Simulation summary

MoSnO4F2 (No. 47) was studied in PET-OMAD-S (machine-learned potential), where its unit-cell volume (Z = 1) equals 121.1 Å³ and its volume per atom equals 15.14 Å³.
Cu2N4H12SO4 (No. 122) was studied in r2SCAN+U, where its unit-cell volume equals 893.3 Å³ and its number of atoms in the cell equals 92.
Within HSEsol, Zn3Na2CsSb3 (No. 189) is found to have a unit-cell volume of 272.5 Å³, a number of atoms in the cell of 9 and a volume per atom of 30.28 Å³.
V2SrO6 (No. 12) was studied in r2SCAN+rVV10, where its unit-cell volume (18 atoms) equals 262.3 Å³.
Al5VTi2B16 (No. 191) was studied in DFT (r2SCAN), where its unit-cell volume (Z = 1) equals 200.4 Å³.
PtGa (R-3m) was studied in rev-vdW-DF2, where its unit-cell volume (hexagonal axes) equals 210.2 Å³ and its number of formula units Z equals 6.
Within DFT (PBEsol), Ga7P6As (Cm) is found to have a unit-cell volume of 572.6 Å³ and a number of atoms in the cell of 28.
Sn3P2 (No. 166) was studied in rev-vdW-DF2, where its unit-cell volume (hexagonal axes, 15 atoms) equals 360.6 Å³ and its volume per atom equals 24.04 Å³.
ZnAg4Sr (No. 187) was studied in r2SCAN+SOC, where its unit-cell volume (Z = 1) equals 126.5 Å³ and its volume per atom equals 21.08 Å³.
TeSe2 (No. 166) was studied in r2SCAN+D3(BJ), where its unit-cell volume (hexagonal axes, Z = 3) equals 251.1 Å³ and its volume per atom equals 27.90 Å³.
Ga3Sb4BN8 (No. 156) was studied in DFT (r2SCAN), where its unit-cell volume (16 atoms) equals 238.8 Å³.
Within DFT (r2SCAN), InCdPS (No. 24) is found to have a unit-cell volume (16 atoms) of 410.9 Å³ and a volume per atom of 25.68 Å³.
Al3MoY2 (No. 166) was studied in AM05, where its unit-cell volume (hexagonal axes, 18 atoms) equals 352.8 Å³.
FeF4 (I41/a) was studied in hybrid DFT (HSE06), where its unit-cell volume equals 556.0 Å³, its number of formula units Z equals 8 and its volume per atom equals 13.90 Å³.
Within DFT (r2SCAN), TlNa5F8 (No. 82) is found to have a unit-cell volume (Z = 2) of 331.2 Å³.
Within r2SCAN+rVV10, C12H40As2Mn3N8S8 (P-1) is found to have a unit-cell volume of 758.5 Å³ and a number of formula units Z of 1.
Within DFT (PBEsol), SnSc8Ge3N2 (No. 38) is found to have a unit-cell volume of 513.6 Å³, a number of atoms in the cell of 28 and a volume per atom of 18.34 Å³.
Within r2SCAN+U, rock-salt MgO is found to have a unit-cell volume (Z = 4) of 74.32 Å³.
Sn4NiCo (No. 123) was studied in RPBE, where its unit-cell volume (Z = 1) equals 125.0 Å³.
fluorite-type LaH2 (No. 225) was studied in DFT (PBEsol), where its unit-cell volume (12 atoms) equals 175.1 Å³.
Ti4Cu2AlPt3 (Amm2) was studied in PET-OMat-S (machine-learned potential), where its unit-cell volume (Z = 2) equals 298.6 Å³.
Ga10PdBa2 (No. 139) was studied in DFT (r2SCAN), where its unit-cell volume (Z = 2) equals 546.0 Å³.
CsAgSe (P63/mmc) was studied in DFT (PBEsol), where its unit-cell volume (6 atoms) equals 186.1 Å³ and its volume per atom equals 31.02 Å³.
TiRuGe (P63/mmc) was studied in PET-OMAD-S (machine-learned potential), where its unit-cell volume equals 85.48 Å³, its number of formula units Z equals 2 and its volume per atom equals 14.25 Å³.